DFT results

## Hg₄S₃Se (Pmn2₁)
HSE06 results
unit cell volume: 428.7 Å³
number of formula units Z: 2

## Cu2In2HfSnO8 (Imm2)
MACE-MPA-0 (machine-learned potential) results
conventional cell volume (Z = 2): 372.9 Å³

## LaPdPb (P63mc)
PBEsol results
conventional cell volume (Z = 2): 146.7 Å³
volume per atom: 24.45 Å³

## Zn₄As₂Se (I-42d)
r2SCAN+rVV10 results
unit cell volume: 691.3 Å³
number of formula units Z: 4
volume per atom: 24.69 Å³